Calculated properties

Formula; Symmetry; Theory; Unit cell volume (Z = 1) [Å³]
F6GeRh; P-1, No. 2; r2SCAN; 98.24